Calculated properties

With r2SCAN meta-GGA, we obtain for Ga3AuIr2Th3 [P-62m, no. 189] a shear modulus of 53 GPa and a Young's modulus of 140 GPa.

Calculations on ReNaN2 [R3m, no. 160] with r2SCAN meta-GGA yield a shear modulus of 123 GPa and a Young's modulus of 305 GPa.

With r2SCAN meta-GGA, we obtain for Os4TaLaGe3 [I4mm, no. 107] a shear modulus of 87.7 GPa and a Young's modulus of 227 GPa.

Calculations on BiIrRh3Sb3 [Pm, no. 6] with r2SCAN meta-GGA yield a shear modulus of 57 GPa and a Young's modulus of 150 GPa.